First-principles data

Cd3MgTe4 [I-42m, no. 121], n-type carriers
functional: r2SCAN+SOC
maximum S²σ/τ at 900 K for abs(S) ≥ 100 μV/K: 6.9 ×10¹⁰ W/(m K² s)

aluminum monotelluride (AlTe) [P63/mmc, no. 194]
functional: self-consistent phonons (a learned potential corrected by r2SCAN+rVV10, on DFT's structure as the potential relaxed it when warm)
vibrational free energy at 600 K from SCPH with an r2SCAN-corrected potential: -162.6 meV per atom
σ^A (600 K, SCPH, r²SCAN+rVV10-corrected ML potential): 0.278

Tl3NaBr4 [Cmmm, no. 65], +2% uniaxial deformation along [010]
functional: r2SCAN
softest optical mode frequency at q = 0 (negative if unstable): 23.57 1/cm
⟨ε∞⟩: 4.072
n∞ (orientational average): 2.018

a-Ge33.33O66.67 (at.%), H_O defect
functional: HSE06
remark: this method missed its lab check; a learned potential made the glass; often inside a band
standard deviation over sites of the vertical charge transition level above the VBM, charge 0 to -1: 0.11 eV

Ga3RuNb2 [P63/mmc, no. 194]
functional: r2SCAN
enthalpy of formation: -0.4 eV per atom

Pd5Te [Cmmm]
functional: r2SCAN
lightness (L*): 83
a* (CIELAB colour): 0.00
color parameter b*: 4
C*ab: 4

2D heterostructure GaS/WSeTe
functional: HSE06 with r2SCAN's spin-orbit shift
calculated band gap of WSeTe: 1.493 eV
calculated band gap of GaS: 3.297 eV

YbRu2Al10 [Cmcm]
functional: r2SCAN
C44: 74.1 GPa
C55: 70.6 GPa
C66: 59.5 GPa

CoCrP2O8 [P21/m, no. 11]
functional: r2SCAN+U
ΘCW: -194 K

PdPt2B2 [Cc]
functional: r2SCAN
B0: 231 GPa

PdAgCl4 [P-1, no. 2]
functional: r2SCAN+rVV10 shifted to the HSE06 gap
static index of refraction (electronic only): 2.72
ε∞: 7.38
real refractive index (589 nm): 1.76
birefringence in the long-wavelength limit: 1.270
optical anisotropy Δn (589 nm): 0.549
optical absorption edge at 1 μm⁻¹ (direct transitions only): 1.36 eV

Ni7Fe2Mn5 [P4/mmm, no. 123]
functional: r2SCAN
net magnetic moment μ: 2.3 μB per atom

TcCs2OF5 [I4mm, no. 107]
functional: r2SCAN
EFG tensor eigenvalue Vzz for Cs: -1.33 ×10²¹ V/m²
Cs quadrupolar asymmetry parameter ηQ: 0.12
unsigned quadrupole coupling constant (QCC) of Cs: 0.110 MHz
highest NQR transition frequency for Cs: 0.024 MHz
EFG tensor eigenvalue Vzz for Tc: 15.7 ×10²¹ V/m²
Tc quadrupolar asymmetry parameter ηQ: 0.07

TiTaCu [P4/nmm]
functional: r2SCAN
width of the photon-energy interval showing hyperbolic behaviour: 0.00 eV
C*: 6
lightness in CIE L*a*b* colour space: 80.2
a* value: -1
b* component in CIE L*a*b* color space: 6
smallest principal value of ħω_p: 3.38 eV

MoLiCsBr6 [C2, no. 5]
functional: r2SCAN+SOC
orbital magnetic moment of molybdenum with spins along [0.46 0 1]: -0.126 μB
Mo orbital moment for magnetization along the b axis: -0.110 μB

LuCuO2 [P63/mmc], -1.5% biaxial strain in the (10-10) plane, other dimensions held
functional: PBEsol
softest optical mode frequency at q = 0 (negative if unstable): 17.68 1/cm
⟨ε∞⟩: 5.336
n∞ (orientational average): 2.310